DFT results

Q: What does r2SCAN+rVV10 give for tetragonal Zn4MnSe5 (zinc manganese selenide) (I-4, no. 82)?
A: The electron eff. mass (ab plane) is 0.18 m0 and the effective mass of electrons along the crystallographic c axis is 0.20 m0.